Crystal; Symmetry; Case; Functional; Computed photodiode Eg [eV]
ZrGeTe4; Cmc21, #36; wavelength: 940, thickness: 600, diameter: 5, bias: 1.2, gap: HSE06, bands: hse06; HSE06, with r2SCAN's spin-orbit correction; 0.65